Computed values

ThCr2Si2-type NdCo₂P₂
functional: PBEsol+DMFT
electronic heat capacity coefficient γ: 33.420 mJ/(mol K²)

Ba₂CuO₄(001) surface in I4/mmm, 6.4 Å film
functional: PBEsol+DMFT
electronic heat capacity coefficient γ: 2.394 mJ/(mol K²)

Y₂RuCo(110) surface in Fm3̄m, 7.1 Å film
functional: PBEsol+DMFT
electronic heat capacity coefficient γ: 32.296 mJ/(mol K²)

In15Bi in P-6m2
functional: r2SCAN
cohesive energy: 2.36 eV/atom
states at Fermi level: 0.47 per eV per atom
unenhanced Sommerfeld coefficient: 17.8 mJ/(mol K²)
density: 7.44 g/cm³
formation energy with spin-orbit coupling: 0.023 eV/atom

ordered BeTe₀.₅Se₀.₅ in I4̄2d
functional: r²SCAN, harmonic
ratio of the lowest phonon gap's upper edge to its lower (1 if there is no gap) by r2SCAN: 2.13
zero-point energy by r2SCAN: 55.7 meV per atom
vibrational entropy at 298 K by r2SCAN: 47.8 J/(mol K)

Sc₂W₄Si₅ in Ibam
functional: r2SCAN
energy above hull: 37 meV/atom
cohesive energy: 6.25 eV/atom
states at Fermi level: 0.43 per eV per atom
unenhanced Sommerfeld coefficient: 11.1 mJ/(mol K²)
density: 9.61 g/cm³
formation energy with spin-orbit coupling: -0.481 eV/atom

LiMg₂Ga in Fm3̄m
functional: r2SCAN
energy above hull: 3 meV/atom
cohesive energy: 2.16 eV/atom
states at Fermi level: 0.22 per eV per atom
unenhanced Sommerfeld coefficient: 2.08 mJ/(mol K²)
density: 2.87 g/cm³

AuIn2 in Fm-3m
functional: PBEsol
mean linear thermal expansion coefficient at 300 K: 18.33 10⁻⁶/K
mean Grüneisen parameter at 300 K: 2.144
heat capacity at constant pressure at 300 K: 76.74 J/(mol K)
entropy at 298.15 K: 140.19 J/(mol K)